Sr<sub>2</sub>ScTaO<sub>6</sub> (Pmm2) by GGA-PBE => cell volume V 136.8 Å³, number of atoms in the cell 10, volume per atom 13.68 Å³
ScMg<sub>2</sub>Sn (P4/mmm) by r²SCAN+rVV10 => cell volume V (4 atoms) 85.96 Å³
AlSn<sub>3</sub>C<sub>3</sub>N (Pm) by DFT-LDA => cell volume 114.0 Å³, number of formula units Z 1
antifluorite Li<sub>2</sub>O by GGA-PBE => unit cell volume 99.15 Å³, number of atoms in the cell 12
LaTi<sub>2</sub>Zn (P4/mmm) by r²SCAN => cell volume V 80.50 Å³, number of formula units Z 1
AgInTe<sub>2</sub> (R3m) by GGA-PBEsol => conventional cell volume (hexagonal axes) 397.4 Å³, number of formula units Z 3
HfOS (P213) by HSE => unit-cell volume 183.0 Å³, number of atoms in the cell 12
calcite LuBO<sub>3</sub> (R-3c) by r²SCAN => volume of the conventional unit cell (hexagonal axes, Z = 6) 338.1 Å³
L12 Mn<sub>3</sub>Ir (Pm-3m) by BEEF-vdW => unit cell volume 51.44 Å³, number of formula units Z 1
KPtIn3 (Pnma) by r²SCAN+rVV10 => cell volume V (20 atoms) 502.0 Å³
miguelromeroite (Mn<sub>5</sub>(HAsO<sub>4</sub>)<sub>2</sub>(AsO<sub>4</sub>)<sub>2</sub>·4H<sub>2</sub>O) by r²SCAN+U => unit cell volume 1641 Å³, number of atoms in the cell 156
V<sub>4</sub>ZnPbC<sub>2</sub> (P-6m2) by GGA-PBE => unit-cell volume 106.5 Å³, number of atoms in the cell 8